When La2Ni4GeP3 (P-4m2) is calculated with r²SCAN, the Tc with μ* = 0.10 is 3.6 K and the Tc with μ* = 0.16 is 1.6 K.